Q: What does DFT-r2SCAN give for monoclinic K$_{2}$CaIBr$_{3}$ (Cm)?
A: The mean nearest-neighbor distance d$_{NN}$(Br) is 2.904 angstrom and the mean nearest-neighbor distance d$_{NN}$(I) is 3.110 angstrom.